crystal, symmetry, case, method, remark, result
AuTe2S, "P-1, No. 2", temperature: 300 K, r2SCAN+rVV10, -, "median heat-carrier speed in the most thermally conductive direction 1.2 km s⁻¹; median phonon lifetime (heat-carrying modes, κ_max direction) 7.1 ps"
La4SbAs2Se, "P2/m, No. 10", -, r2SCAN+rVV10, -, "free-carrier plasma frequency 3.23 eV; vF,rms 6.64 ×10⁵ m/s; interconnect figure of merit ρλ 31.5 ×10⁻¹⁶ Ω m²; lowest plasma frequency ωp 3.19 eV; max. plasma freq. 3.25 eV; ρλ product along the best axis 31.2 ×10⁻¹⁶ Ω m²"
Na2LiTaSe4, "P-42m, No. 111", -, r2SCAN+rVV10 shifted to the HSE06 gap, -, refractive index n (λ → ∞) 1.86; clamped-ion dielectric permittivity ε(∞) 3.45; n at 589 nm 1.95; long-wavelength Δn 0.032; refractive-index anisotropy at 589 nm 0.043; Abbe number Vd 12
CsTl2ZnBr5, "I4/mcm, No. 140", -, r2SCAN+rVV10, -, me* (DOS) 0.95 m₀; conduction band effective density of states Nc at room temperature 2.3e+19 per cm³; spacing of the two lowest CBs 0.04 eV; mh 1.6 m₀; hole density-of-states effective mass 5.6 m₀; 300 K effective density of valence-band states NV 3.3e+20 per cm³
ZnSeO3, "Pbca, No. 61", "(010) slab, outermost layer O, subsurface ZnO", r2SCAN meta-GGA, -, energy of occupied surface states above the valence band maximum 0.20 eV; onset of empty surface states below the bulk CB edge 0.30 eV; mean in-plane tensile surface stress 1.8 N/m
Ba2Mg16Ag, "R3m, No. 160", -, r2SCAN meta-GGA, -, average QTAIM charge of Ba 1.07 e; average QTAIM charge of Mg -0.01 e; average QTAIM charge of Ag -1.86 e
C14H8O4, "P21/c, No. 14", -, r2SCAN+rVV10, -, E_hull 218 meV per atom; crystal binding energy relative to isolated atoms 5.58 eV atom⁻¹; ρ 1.68 g cm⁻³
InOCl, "Pmmn, No. 59", electron transport, HSE06 + spin-orbit coupling, -, Seebeck coefficient S at T = 900 K and doping concentration 1e+18 cm⁻³ -502 μV/K; Seebeck coefficient S at T = 900 K and doping concentration 1e+19 cm⁻³ -306 μV/K; Seebeck coefficient S at T = 900 K and doping concentration 1e+20 cm⁻³ -132 μV/K
In3BSb4, "P4/mmm, No. 123", -, DFT (PBEsol), -, formation energy from the elements 0.36 eV atom⁻¹
a-Al0.56Hf0.44O0.77N0.63, -, -, r2SCAN+rVV10, a learned potential made the glass, Cahill-Pohl minimum thermal conductivity at room temperature 1.1 W/(m K); Cahill-Pohl minimum thermal conductivity at high temperature 1.3 W/(m K); longitudinal sound velocity vl 5.96 km s⁻¹; shear wave speed 3.17 km s⁻¹
ScHf4Al, C2/m, -, r2SCAN meta-GGA, -, atomic volume 21.2 A^3/atom
CoSnF6, "R-3, No. 148", "(01-12) slab, outermost layer half a layer of F, subsurface 2 F and CoSn", r2SCAN+U, -, surface energy 0.44 J/m2
La2PdAl10, "I4/mmm, No. 139", -, r2SCAN meta-GGA, -, La 5d electron count per atom (filled states) 2.2; centre of gravity of the occupied La 5d states with respect to the Fermi energy -2.66 eV; La 4f electron count per atom (filled states) 0.2; centre of gravity of the occupied La 4f states with respect to the Fermi energy -1.45 eV; Pd 4d electron count per atom (filled states) 9.3; centre of gravity of the occupied Pd 4d states with respect to the Fermi energy -4.64 eV
Ag3SnSb, P21/m, -, r2SCAN meta-GGA, -, N_4d(EF) of Ag in states/(eV·Ag atom) 0.064; N_5s(EF) of Sn in states/(eV·Sn atom) 0.11; N_5p(EF) of Sn in states/(eV·Sn atom) 0.48; N_5s(EF) of Sb in states/(eV·Sb atom) 0.040; N_5p(EF) of Sb in states/(eV·Sb atom) 0.68
La2Fe2In, "Immm, No. 71", -, r2SCAN meta-GGA, -, formation energy from the elements -0.03 eV atom⁻¹
BiCuO2, "P21/m, No. 11", temperature: 300 K, r2SCAN+rVV10, -, size of cubic forces relative to harmonic forces in per cent for classical thermal motion 19; four-phonon share of heat-carrying phonon scattering in per cent 9; off-diagonal contribution to lattice thermal conductivity in percent 4
MoRh2, "Pnma, No. 62", -, r2SCAN meta-GGA, -, N_4d(EF) of Mo in states/(eV·Mo atom) 0.65; N_4d(EF) of Rh in states/(eV·Rh atom) 0.52
KNa5As2, "Immm, No. 71", H interstitial, "r2SCAN+rVV10, against HSE06's band edges", -, formation energy of H_i⁺ at the VBM 0.34 eV
AgBiTeSe, "P63mc, No. 186", -, r2SCAN+rVV10, -, Ag-site Vzz -4.54 ×10²¹ V/m²; asymmetry parameter of the electric field gradient at Ag 0.00; Bi-site Vzz -4.19 ×10²¹ V/m²; asymmetry parameter of the electric field gradient at Bi 0.00; abs(CQ) for Bi 42.8 MHz; frequency of the uppermost Bi NQR line 7.13 MHz
Hf2S, "P63/mmc, No. 194", "Hf–S exchange defect, charge: 0", r2SCAN meta-GGA, -, site-exchange energy for two neighboring atoms 7.66 eV
BaRh3Si2, P6/mmm, -, r2SCAN meta-GGA, -, "free-carrier plasma frequency 4.24 eV; vF,rms 6.88 ×10⁵ m/s; interconnect figure of merit ρλ 19.9 ×10⁻¹⁶ Ω m²; lowest plasma frequency ωp 2.34 eV; max. plasma freq. 6.55 eV; ρλ product along the best axis 9.02 ×10⁻¹⁶ Ω m²"
BaIrIn2, Cmcm, -, r2SCAN meta-GGA, -, K0 52 GPa
CdInTe2, R-3m, spin-orbit: if heavy, "Ziman's formula (on r2SCAN's electron-phonon coupling, with PBEsol's spin-orbit correction)", -, r2SCAN phonon-limited temperature coefficient of resistivity α at room temperature with any correction for spin-orbit coupling 0.341 % per K
GaSe (0001) (P63/mmc)/K2O (111) junction, -, -, r2SCAN+rVV10, -, interfacial work of separation 0.281 J/m2; shortest nearest-neighbour distance across the interface 3.29 Å; interface dipole (ID) 1.95 eV